Formula & Space group & Case & experimental value & Theory & Remark & Result \\
\hline
MnMgSi$_{2}$O$_{6}$ & C2/c & 300 K & - & r²SCAN+U & - & lattice component of thermal conductivity (κ$_{l}$) 4.5 W/(m K); isotopically pure κ$_{ph}$ 4.5 W/(m K); lattice thermal conductivity κ$_{L}$ for 100 nm grains 3.6 W/(m K); phonon thermal diffusivity 1.8 mm²/s; constant-volume heat capacity 2.42 MJ/(m³ K); specific-heat-weighted anharmonic phonon linewidth in percent of frequency 2.4 \\
Sn$_{3}$Au$_{4}$PdSr$_{2}$ & P$\bar{4}$m2 & - & - & r2SCAN & - & Fermi-level DOS projected onto Sr 4d orbitals (per eV per Sr atom) 0.37; Fermi-level DOS projected onto Pd 4d orbitals (per eV per Pd atom) 0.33; Fermi-level DOS projected onto Au 5d orbitals (per eV per Au atom) 0.11; Fermi-level DOS projected onto Sn 5s orbitals (per eV per Sn atom) 0.051; Fermi-level DOS projected onto Sn 5p orbitals (per eV per Sn atom) 0.63 \\
CoBr2·2H2O & C2/m & - & - & r²SCAN+U+rVV10 and PBEsol+U & - & clamped-ion dielectric permittivity ε(∞) 3.54; ionic contribution to the dielectric constant 5.08; optical index n 1.88; Δn 0.164; reflectivity below the band gap 0.094; electronic polarisability 13.3 Å³ per formula unit \\
Ni$_{4}$ScCa & F$\bar{4}$3m & - & - & r2SCAN & - & 3d-projected electron count per Sc site in the occupied bands 2.0; scandium 3d band centre (filled states only, Fermi level at zero) -2.11 eV; 3d-projected electron count per Ni site in the occupied bands 8.9; nickel 3d band centre (filled states only, Fermi level at zero) -1.84 eV \\
C$_{21}$H$_{14}$F$_{2}$O$_{2}$ & P$\bar{1}$ & - & - & r²SCAN+rVV10 & - & m*$_{h}$ (3° off [1$\bar{1}$0]) 1.4 m₀; m*$_{h}$ (17° off [11$\bar{1}$]) 24 m₀; m*$_{h}$ (20° off [111]) 47 m₀ \\
Pd$_{5}$AgV$_{2}$ & I4/mmm & - & - & vdW-DF2 & not the ground state & formation energy -0.09 eV/atom \\
SnCoF$_{6}$ & R$\bar{3}$ & 300 K & - & r²SCAN+U & - & phonon frequency at which cumulative κ$_{lat}$ reaches 50% of the total 59 cm^-1; phonon frequency at which cumulative κ$_{lat}$ reaches 90% of the total 143 cm^-1 \\
Mo6Co5Si7 & Ama2 & - & - & r2SCAN & - & incompressibility 271 GPa \\
Ca2Ge7O16 & P-4b2 & Ca vacancy & - & r²SCAN with HSE06 band edges & further charges may be stable & trap level E$_{t}$ − E$_{v}$ (2+/3+) 0.37 eV; trap depth E$_{c}$ − E$_{t}$ (2+/3+) 4.68 eV; trap level E$_{t}$ − E$_{v}$ (+/2+) 0.78 eV; trap depth E$_{c}$ − E$_{t}$ (+/2+) 4.28 eV; trap level E$_{t}$ − E$_{v}$ (0/+) 0.93 eV; trap depth E$_{c}$ − E$_{t}$ (0/+) 4.13 eV \\
Fe$_{2}$La$_{2}$SrO$_{7}$ & I4/mmm & - & - & r²SCAN+U & - & 2p-projected electron count per O site in the occupied bands 5.0; occupied O 2p band center relative to the valence band maximum -2.43 eV \\
Au$_{5}$Ta & P4/mmm & uniaxial [100] strain of +1.5%, laterally clamped & - & LDA & - & electronic density of states near the Fermi level (within about 0.2 eV) 0.466 states/eV per atom; energy difference ΔE with respect to the unstrained lattice 3.586 meV/atom; uniaxial stress (+ tensile, − compressive) 4.261 GPa \\
tetragonal Mo5Si3 & I4/mcm & - & density 8.24 g/cm³ (tetragonal) & r2SCAN & - & ρ$_{calc}$ 8.23 g/cm3; formation energy with respect to competing phases -28 meV/atom; E$_{coh}$ 5.67 eV/atom; electronic density of states at the Fermi level N(E$_{F}$) 0.50 per eV per atom \\
Ga$_{2}$Sc$_{6}$CN & Fm$\bar{3}$m & - & - & r2SCAN & - & Re ε$_{r}$ at 633 nm wavelength 14; imaginary permittivity ε″ at 633 nm 23 \\
Sr3Cu2Sc2O5S2 & I4/mmm & - & - & r2SCAN & - & zz component of the Cu electric-field-gradient tensor in its principal axis system 1.15 ×10²¹ V/m²; asymmetry parameter of the electric field gradient at Cu 0.00; Cu quadrupolar coupling constant C$_{Q}$ (absolute value) 6.11 MHz; highest zero-field quadrupole resonance frequency of the Cu nuclei 3.05 MHz; zz component of the Sc electric-field-gradient tensor in its principal axis system 6.97 ×10²¹ V/m²; asymmetry parameter of the electric field gradient at Sc 0.00 \\
Fe$_{2}$Mg & P6$_{3}$/mmc & - & - & EAM (force field) & without LO-TO splitting & highest Γ-point phonon frequency 327 cm^-1 \\
Cr3C2 & R-3c & V substituting for Cr, 1 in 24 & - & mBEEF & - & electronic density of states near the Fermi level (within about 0.4 eV) 1.001 states/eV per atom \\
SnCuCo$_{2}$Ge & Pmma & - & - & r²SCAN + SOC & - & magnetization due to electron spin 0.19 T \\
Au$_{3}$GeP$_{7}$ & P2$_{1}$/m & conduction electrons & - & HSE06 + SOC & - & thermopower at 300 K for a doping level of 1e+18 cm⁻³ -15 μV/K; thermopower at 300 K for a doping level of 1e+19 cm⁻³ -36 μV/K; thermopower at 300 K for a doping level of 1e+20 cm⁻³ -66 μV/K; thermopower at 300 K for a doping level of 1e+21 cm⁻³ -18 μV/K \\
HfPdZn2 & F-43m & - & - & r2SCAN & - & average interband dielectric loss factor ε″ over the 800–2500 nm band 31 \\
(10$\bar{5}$)-oriented Ga$_{3}$CdY$_{2}$Ge surface & P2$_{1}$/m & - & - & r2SCAN & - & E$_{surf}$ 0.90 J/m2 \\
Mn3Sn2 & Pnma & at 600 K & - & r2SCAN & metallic, and in good metals electrons carry most of the heat; by PBEsol, their part is 5.6 W/(m K) at 300 K; the lattice part leaves out scattering by electrons, so may be too high & lattice component of thermal conductivity (κ$_{l}$) 1.1 W/(m K); isotopically pure κ$_{ph}$ 1.1 W/(m K); lattice thermal conductivity κ$_{L}$ for 100 nm grains 0.94 W/(m K); phonon thermal diffusivity 0.49 mm²/s; constant-volume heat capacity 2.22 MJ/(m³ K); specific-heat-weighted anharmonic phonon linewidth in percent of frequency 4.6 \\
LuBaTe$_{2}$Cl & P4/mmm & - & - & r2SCAN & - & direction-averaged hole mass m$_{h}$ (harmonic mean) 0.375 m₀; Voigt–Reuss–Hill shear modulus 24.00 GPa; Hill-averaged Young's modulus 60.77 GPa; c$_{11}$ 89.48 GPa; c$_{12}$ 23.85 GPa \\
(10$\bar{1}$1)-oriented MgCaBaF$_{6}$ surface & P$\bar{3}$1c & top layer F, then F and Mg and, on the other side, top layer F, then F and Ca & - & r2SCAN & - & surface energy averaged over both terminations 0.67 J/m2; occupied surface-state energy referenced to the valence band top 0.47 eV; empty surface state depth below E$_{C}$ 0.23 eV; average isotropic surface stress (positive = tensile) 0.4 N/m \\
(11$\bar{2}$0)-oriented AlV$_{2}$N surface & R$\bar{3}$m & 8.6 Å thick film & - & r2SCAN & - & nearest-neighbor distance averaged over all atoms 2.128 Å; slab thickness between the outermost nuclei 7.437 Å; smallest interatomic separation 1.860 Å \\
MgMn3O7 & R-3 & at 300 K & - & r²SCAN+U & - & a-axis phonon thermal conductivity κ$_{ph}$ 48 W/(m K); b-axis lattice thermal conductivity 48 W/(m K); lattice thermal conductivity along the c axis 11 W/(m K) \\
Ir$_{3}$Sr$_{5}$O$_{12}$ & P$\bar{6}$2m & - & - & r2SCAN & - & saturation magnetization 0.070 T; spin polarization at the Fermi level -40 % \\
TiSi$_{2}$O$_{6}$ & C2/c & 600 K & - & r2SCAN & - & phonon frequency at which cumulative κ$_{lat}$ reaches 50% of the total 95 cm^-1; phonon frequency at which cumulative κ$_{lat}$ reaches 90% of the total 444 cm^-1 \\
LiKSeO$_{4}$ & Imm2 & ordered F$\bar{4}$3m structure & - & PBE0 & - & calculated VBM–CBM gap 6.59 eV \\
TaAuAl & I4mm & - & - & r2SCAN & - & reflectivity at 450 nm 51 %; reflectivity at 550 nm 54 %; reflectivity at 633 nm 56 %; reflectivity at 650 nm 56 % \\
CCl2F2 & Fdd2 & at 3 GPa & - & B1WC & - & calculated lowest direct bandgap 7.333 eV \\
K$_{2}$GeF$_{6}$ & P$\bar{3}$m1 & sulfur-on-fluorine substitution (SF) & - & r²SCAN with HSE06 band edges & further charges may be stable & 0–0 transition energy for hole capture starting from charge state -1 5.52 eV; relaxation energy for hole capture in charge state -1 1.30 eV; ⟨ħω⟩ (h⁺ capture, initial q = -1) 48 meV; lower limit of the Huang-Rhys parameter for hole capture at q = -1 26.9; classical barrier ΔE$_{b}$ for non-radiative hole capture in the -1 charge state 3.42 eV; PL peak position for radiative hole capture by the -1 charge state 4.22 eV \\
WAl$_{2}$N$_{4}$ & I$\bar{4}$2d & - & - & r2SCAN & - & incompressibility 191 GPa \\